Computed values

* AuSbS in Pca2₁, orthorhombic: r2SCAN+D4 unit cell volume 301.3 Å³, number of atoms in the cell 12, volume per atom 25.11 Å³